Simulation summary

compound, functional, interface separation energy [J/m²], smallest cross-interface atomic separation [Å], potential step due to the interface dipole [eV]
AlSb(111)B [F-43m] with a MoS2(0001) [R3m] overlayer, r2SCAN+rVV10, 0.35, 2.43, 0.33
AlP(110) [F-43m] with a BaWO4(001) [I4_1/a] overlayer, r2SCAN+rVV10, 0.80, 1.83, -1.95